First-principles data

According to DFT-r2SCAN, L12 Zr3Al (substrate: Mg(0001)) has a strain at the best simple match to Mg(0001) of 2.8 %, a strain at the best match to Mg(0001) that keeps its symmetry of 2.8 %, a strain at the best simple match to Mg(0001) that keeps its symmetry of 2.8 % and a smallest cell that fits Mg(0001) within 2% of 236 Å².